r2SCAN, intrinsic part, bands filled at 300 K run on trigonal titanium tantalum carbide TiTa₁₃C₇ (P3, trigonal) finished: r2SCAN SHC = -1325 ħ/e S/cm, collinear spin Hall conductivity from r2SCAN with spins parallel to the spin current = 139 ħ/e S/cm